First-principles data

At the DFT (r2SCAN) level, TiPo (P6_3/mmc) shows a unit cell volume (4 atoms) of 95.23 Å³.

According to PET-MAD-S 1.6 (machine-learned potential), PbSnPF (Amm2) (remark: doubtful: it relaxed to a cell whose proportions differ from the given one's by over 8%) has a unit cell volume (8 atoms) of 190.6 Å³ and a volume per atom of 23.82 Å³.

According to DFT (r2SCAN), NaNi4O8 (C2/m) has a unit cell volume of 247.3 Å³ and a number of atoms in the cell of 26.

At the DFT (r2SCAN) level, Ba6Al4(B6O13)(B6O14)(BO3)2 (P-1) shows a unit cell volume (114 atoms) of 1432 Å³.

At the r2SCAN+rVV10 level, GaClF2 (P2_1/c) shows a unit cell volume of 271.7 Å³ and a number of atoms in the cell of 16.

According to DFT (PBEsol), NbIr (P4/mmm) has a unit cell volume (Z = 1) of 31.14 Å³.

At the r2SCAN+U level, Ru2VO6 (P2_1/c) shows a unit cell volume (Z = 2) of 185.8 Å³.

At the DFT (r2SCAN) level, Cs2LuF5 (Imm2) shows a unit cell volume (16 atoms) of 316.8 Å³.

At the DFT (r2SCAN) level, NaSr3TaO6 (R-3c) shows a unit cell volume (hexagonal axes, 66 atoms) of 961.0 Å³.

According to PET-MAD-S 1.6 (machine-learned potential), MgCd3Se2Te2 (Amm2) has a unit cell volume of 502.9 Å³, a number of formula units Z of 2 and a volume per atom of 31.43 Å³.

At the r2SCAN+SOC level, Ta4W (I4/m) shows a unit cell volume (10 atoms) of 175.9 Å³.

At the SevenNet-0 (machine-learned potential) level, In2Y3Al3N8 (Cm) shows a unit cell volume (32 atoms) of 476.3 Å³ and a volume per atom of 14.88 Å³.

According to DFT (r2SCAN), In2GaSb3 (I-4m2) has a unit cell volume of 397.0 Å³ and a number of formula units Z of 2.

According to r2SCAN+U+rVV10, ZnMnWBr7 (C2) has a unit cell volume of 1192 Å³ and a number of atoms in the cell of 40.

According to r2SCAN+rVV10, TiSn2O6 (P4_2/mnm) has a unit cell volume (Z = 2) of 206.3 Å³.

At the DFT (r2SCAN) level, Au3GaBi2 (I4/mmm) shows a unit cell volume (Z = 2) of 285.5 Å³.